With DFT-r2SCAN, we obtain for Sc3AsSe2 in Immm a vibrational entropy at 50 K of 14.4 J/(mol K), a vibrational entropy at 100 K of 58.8 J/(mol K), a vibrational entropy at 200 K of 138.6 J/(mol K), a vibrational entropy at 298 K of 193.2 J/(mol K), a vibrational entropy at 600 K of 294.0 J/(mol K) and a vibrational entropy at 1000 K of 370.2 J/(mol K).